First-principles data

monoclinic BiSb3S6 in P2_1/m
functional: HSE06 with spin-orbit coupling
n-region electron density-of-states mass mde: 0.68 m₀
calculated Eg^dir − Eg: 0.09 eV

half-Heusler TiPtGe in F-43m
functional: r²SCAN-L
mean atomic volume: 18 Å3/atom

hexagonal TiNiB4 in P6/mmm
functional: DFT (r2SCAN)
interband ε2 at 0.5 eV: 72
interband ε2 at 0.75 eV: 50
interband ε2 at 1 eV: 37
interband ε2 at 1.25 eV: 28
interband ε2 at 1.5 eV: 22
interband ε2 at 2 eV: 17

tetragonal Ba6Bi4O in P4/mnc
functional: r²SCAN+rVV10
electron mass m* in the basal (ab) plane: 0.61 m₀
electron effective mass along [001]: 0.47 m₀

hexagonal ScReC2 in P6_3/mmc
functional: DFT (r2SCAN)
mean atomic volume: 11 Å3/atom

rhombohedral Ag6(TeO6)(O2) in R-3
functional: DFT (r2SCAN)
main component Vzz of the EFG tensor at Ag: -11.6 ×10²¹ V/m²
silver electric field gradient (EFG) asymmetry parameter: 0.92
main component Vzz of the EFG tensor at Te: 0.46 ×10²¹ V/m²
tellurium electric field gradient (EFG) asymmetry parameter: 0.04

cubic Y12Co6Ga in Im-3
functional: DFT (r2SCAN)
Bader volume averaged over Y sites: 20.0 Å^3
Bader volume averaged over Co sites: 26.0 Å^3
Bader volume averaged over Ga sites: 43.5 Å^3

orthorhombic Ti3Sn7O20 in Cmmm, Sn self-interstitial
functional: r²SCAN with HSE06 band edges
remark: further charges may be stable
unpaired-spin count for q = +4: 0.00
unpaired-spin count for q = +3: 1
unpaired-spin count for q = +2: 0.00